{"formula": "HMnO2", "sg": "Pmn21", "xc": "DFT (PBEsol)", "remark": "not the ground state", "magnetic moment [μB/formula unit]": 3.94}
{"formula": "Ti4CoBi2", "sg": "I4/mcm", "xc": "r²SCAN+rVV10", "remark": "the magnetic order is undecided", "magnetic moment [μB/formula unit]": 0.00}
{"formula": "FeCuO3", "sg": "R-3", "xc": "rVV10+U", "remark": "doubtful", "magnetic moment [μB/formula unit]": 0.00}
{"formula": "KPN2", "sg": "I-42d", "xc": "DFT (r2SCAN)", "magnetic moment [μB/formula unit]": 0.00}
{"formula": "Y2NpPuO8", "sg": "P-1", "xc": "r²SCAN+U", "magnetic moment [μB/formula unit]": 5.00}
{"formula": "SbTeBr", "sg": "Pnma", "xc": "r²SCAN+rVV10", "magnetic moment [μB/formula unit]": 0.00}
{"formula": "PtNi", "sg": "R-3m", "xc": "TPSS", "magnetic moment [μB/formula unit]": 1.03}
{"formula": "K3ReH6", "sg": "Fm-3m", "xc": "PBEsol+SOC", "remark": "other calculations of this phase find no net moment", "magnetic moment [μB/formula unit]": 1.89}
{"formula": "Y3CuAs2O2", "sg": "P63mc", "xc": "r²SCAN+rVV10", "magnetic moment [μB/formula unit]": 0.00}
{"formula": "perovskite BaZrS3", "sg": "Pnma", "xc": "DFT (r2SCAN)", "magnetic moment [μB/formula unit]": 0.00}
{"formula": "Hf7MoO16", "sg": "P1", "xc": "r²SCAN0", "remark": "the magnetic order is undecided", "magnetic moment [μB/formula unit]": 2.00}
{"formula": "Mn5Zn", "sg": "Cmmm", "xc": "DFT (r2SCAN)", "remark": "doubtful; another spin order may be lower", "magnetic moment [μB/formula unit]": 2.54}
{"formula": "Hf2Co3InSn", "sg": "R3m", "xc": "DFT (r2SCAN)", "magnetic moment [μB/formula unit]": 0.00}
{"formula": "YCo4Sn", "sg": "Cmmm", "xc": "hybrid DFT (HSE06)", "remark": "another spin order may be lower", "magnetic moment [μB/formula unit]": 7.77}
{"formula": "Mn2RuAl3", "sg": "P4/mmm", "xc": "PBEsol+SOC", "remark": "another spin order may be lower", "magnetic moment [μB/formula unit]": 4.93}
{"formula": "Heusler Co2FeSn", "sg": "Fm-3m", "xc": "DFT (r2SCAN)", "magnetic moment [μB/formula unit]": 6.0}
{"formula": "zinc phosphorus triselenide", "sg": "C2/m", "xc": "vdW-DF3-opt2", "magnetic moment [μB/formula unit]": 0.00}
{"formula": "PbAl2Se2S2", "sg": "Cccm", "xc": "HSEsol", "magnetic moment [μB/formula unit]": 0.00}
{"formula": "Mg2SeS", "sg": "P4/mmm", "xc": "DFT (r2SCAN)", "magnetic moment [μB/formula unit]": 0.00}
{"formula": "MgAlSbTe", "sg": "Pmn21", "xc": "r²SCAN+rVV10", "magnetic moment [μB/formula unit]": 0.00}
{"formula": "LaGeAsO6", "sg": "P312", "xc": "DFT (PBEsol)", "magnetic moment [μB/formula unit]": 0.00}
{"formula": "Nb5Ga", "sg": "Cmmm", "xc": "DFT (r2SCAN)", "magnetic moment [μB/formula unit]": 0.00}
{"formula": "Cr2Pt3", "sg": "I4/mmm", "xc": "WC", "remark": "doubtful; another spin order may be lower", "magnetic moment [μB/formula unit]": 1.02}
{"formula": "Ru4SiGe", "sg": "P-6m2", "xc": "optB86b-vdW", "remark": "another spin order may be lower", "magnetic moment [μB/formula unit]": 1.02}
{"formula": "HgZn4S5", "sg": "I-4", "xc": "r²SCAN+rVV10", "magnetic moment [μB/formula unit]": 0.00}
{"formula": "C15 PrOs2", "xc": "DFT (PBE)", "remark": "4f moments left out", "magnetic moment [μB/formula unit]": 0.00}
{"formula": "Zr5BSb3", "sg": "P63/mcm", "xc": "r²SCAN+rVV10", "magnetic moment [μB/formula unit]": 0.00}
{"formula": "Ga8As7N", "sg": "F-43m", "xc": "hybrid DFT (HSE06)", "magnetic moment [μB/formula unit]": 0.00}
{"formula": "FeIn8V7O32", "sg": "Fmm2", "xc": "DFT (r2SCAN)", "remark": "the magnetic order is undecided", "magnetic moment [μB/formula unit]": 3.00}
{"formula": "CsGaBr3", "sg": "Fm-3m", "xc": "HSE06+D3", "magnetic moment [μB/formula unit]": 0.00}
{"formula": "Li2GaAlO4", "sg": "C2221", "xc": "DFT (r2SCAN)", "magnetic moment [μB/formula unit]": 0.00}
{"formula": "La4Pt3", "sg": "R-3c", "xc": "DFT (r2SCAN)", "magnetic moment [μB/formula unit]": 0.00}